Computed values

## tetragonal ScB₁₂ (space group I4̄2m)
DFT (r2SCAN) results
total spin moment: 0.00 μB per formula unit